Simulation summary

[DFT (r2SCAN)] monoclinic AuPd₄Rh (space group C2/m): principal EFG component Vzz at the Rh site = 2.13 ×10²¹ V/m², asymmetry parameter of the electric field gradient at Rh = 0.51
[DFT (r2SCAN)] BaCd2 (space group Imma): elastic tensor component C11 = 59.3 GPa, elastic tensor component C12 = 13.4 GPa, elastic tensor component C13 = 25.8 GPa, elastic tensor component C22 = 47.1 GPa, elastic tensor component C23 = 25.6 GPa, elastic tensor component C33 = 35.1 GPa